According to r2SCAN meta-GGA, SrMn6As4 (space group P-6m2, #187) has a spin polarization of the density of states at the Fermi level of 98 %. At the r2SCAN meta-GGA level, VRh2Pt4 (space group C2/m) shows a spin polarization of the density of states at the Fermi level of 0.0 %. According to r2SCAN meta-GGA, SrCrFeP2 (space group I-4m2, #119) has a spin polarization of the density of states at the Fermi level of 100 %. According to r2SCAN meta-GGA, Cu2AuAlS4 (space group I-42m, #121) has a spin polarization of the density of states at the Fermi level of 8 %. According to r2SCAN meta-GGA, La5Ag4Ga (space group P4/mmm, #123) has a spin polarization of the density of states at the Fermi level of 11 %. At the r2SCAN meta-GGA level, Li2CeFeH8 (space group P2/m, #10) shows a spin polarization of the density of states at the Fermi level of 100 %.